| Formula | Space group | System | Functional | Remark | Result |
|---|---|---|---|---|---|
| ZnAs2O4 | P21/c | N on O's site, site 4e at 0.39 0.63 0.08 | r2SCAN+rVV10 with HSE06 band edges | - | unpaired electrons (charge +1) 0.00; unpaired electrons (charge 0) 1; unpaired electrons (charge -1) 0.00 |
| Y2Te3 | Fddd | - | r2SCAN+rVV10 | - | rms displacement at 298 K (Y, a) 0.105 Å; rms displacement at 298 K (Y, b) 0.105 Å; rms displacement at 298 K (Y, c) 0.101 Å; rms displacement at 298 K (Te, a) 0.103 Å; rms displacement at 298 K (Te, b) 0.105 Å; rms displacement at 298 K (Te, c) 0.104 Å |
| Nb5TiCN5 | P3m1 | - | PET-OMat-S (machine-learned potential) | - | shear modulus (Hill average) 187.8 GPa; Young's modulus (Hill average) 463.9 GPa; elastic constant C11 529.9 GPa; elastic constant C12 162.4 GPa; elastic constant C13 139.3 GPa; elastic constant C33 700.9 GPa |
| Y<sub>2</sub>Pt<sub>6</sub>Ga | C2/m, monoclinic | - | r2SCAN meta-GGA | - | reflectance (450 nm) 54 %; reflectance (550 nm) 57 %; reflectance (633 nm) 59 %; reflectance (650 nm) 59 % |
| CoPd<sub>2</sub> | Immm, orthorhombic | - | r2SCAN meta-GGA | - | volume 13.9 Å³/atom |
| SbAsSe<sub>3</sub> | Pnma, orthorhombic | - | r2SCAN and r2SCAN+rVV10 | - | highest polar longitudinal frequency 241 cm-1 |
| hexagonal BN(0001) deposited on Ca<sub>2</sub>PI(10-14), lattice match 2 | - | - | r2SCAN+rVV10 | - | work of separation 0.292 J/m²; shortest distance across 3.54 Å; interface dipole -0.329 eV |
| Ba<sub>12</sub>Zn<sub>5</sub>In | Immm, orthorhombic | - | r2SCAN meta-GGA | - | formation energy -0.16 eV/atom |
| CaGe7N10 | Pc | - | r2SCAN meta-GGA | - | electron effective mass 0.30 m_e |
| TaNi<sub>4</sub>Al<sub>3</sub> | Im-3m, cubic | - | r2SCAN, at 300 K with vibrations | - | volume at 300 K with vibrations by r2SCAN 12.71 Å³ per atom |
| BiGa<sub>2</sub>SbO<sub>8</sub> | Cmmm, orthorhombic | - | r2SCAN meta-GGA | - | quadrupole coupling size (Ga) 13.7 MHz; highest NQR line (Ga) 6.91 MHz; field gradient Vzz (Sb) -7.61 ×10²¹ V/m²; field gradient's asymmetry (Sb) 0.96; quadrupole coupling size (Sb) 99.9 MHz; highest NQR line (Sb) 26.6 MHz |
| SnO<sub>2</sub> glass | - | carbon-on-oxygen substitution, mean of the sampled sites, Fermi energy at the valence band edge, μ<sub>C</sub> from graphite, other μ from molecular O<sub>2</sub> | r2SCAN meta-GGA | the same calculation in HSE06 failed its lab check; a learned potential made the glass; only 1 of 6 sites gave a value | formation energy (charge +1) 3.99 eV |